{"compound": "hexagonal TaN", "space_group": "P6₃/mmc, no. 194", "method": "PET-OMat-S (machine-learned potential)", "unit cell volume (Z = 4) [Å³]": 87.12}
{"compound": "zinc-blende ZnTe", "method": "PBEsol", "unit cell volume [Å³]": 223.7, "number of formula units Z": 4, "volume per atom [Å³]": 27.97}